Calculated properties

When magnesium silicon arsenide [Pmc2$_{1}$] is calculated with r²SCAN, the unit cell volume is 187.6 Å³ and the number of atoms in the cell is 8. We ran r2SCAN+rVV10 on NbV$_{2}$Se$_{4}$S$_{2}$ [P3m1] and found that its unit cell volume (Z = 1) is 187.7 Å³. When KNa$_{3}$F$_{4}$ [Pm$\bar{3}$m] is calculated with optB88-vdW, the unit cell volume is 118.2 Å³, the number of formula units Z is 1 and the volume per atom is 14.77 Å³. We ran r²SCAN on copper(II) chromate [I$\bar{4}$] and found that its unit cell volume is 168.8 Å³ and its number of atoms in the cell is 12. We ran r²SCAN on BaAuGe$_{3}$ [I4mm] and found that its unit cell volume (Z = 2) is 227.5 Å³. We ran PET-OMAD-S+D3(BJ) (machine-learned potential) on CsMgAgSe$_{2}$ [Cmme] and found that its unit cell volume (20 atoms) is 537.4 Å³ and its volume per atom is 26.87 Å³. When barium tetrafluorostannate [P4/nmm] is calculated with PBE+D3(BJ), the unit cell volume (12 atoms) is 211.1 Å³. We ran r2SCAN+rVV10 on ScZrSbTe [Pmma] and found that its unit cell volume (8 atoms) is 202.0 Å³. When NiAu2CuSn2 [Immm] is calculated with vdW-DF2, the unit cell volume is 255.4 Å³ and the number of atoms in the cell is 12. We ran r2SCAN+rVV10 on KCuHfS$_{3}$ [Cmcm] and found that its unit cell volume is 499.9 Å³ and its number of formula units Z is 4. When Cs2KRbO4Cl2 [Cm] is calculated with BEEF-vdW, the unit cell volume is 612.9 Å³ and the number of formula units Z is 2. We ran r2SCAN+rVV10 on Tl$_{3}$ErBr$_{6}$ [C2] and found that its unit cell volume (20 atoms) is 748.0 Å³. When TiSi$_{5}$C$_{6}$ [P3m1] is calculated with GGA-PBEsol, the unit cell volume (12 atoms) is 129.0 Å³ and the volume per atom is 10.75 Å³. We ran GGA-PBEsol on Y$_{3}$In$_{2}$Ag [P$\bar{3}$m1] and found that its unit cell volume (6 atoms) is 149.4 Å³. We ran r²SCAN on K$_{2}$Cu$_{2}$TeO$_{6}$ [C2/m] and found that its unit cell volume is 314.8 Å³, its number of formula units Z is 2 and its volume per atom is 14.31 Å³. We ran r²SCAN on niobium phosphide [Cmcm] and found that its unit cell volume (Z = 4) is 123.6 Å³.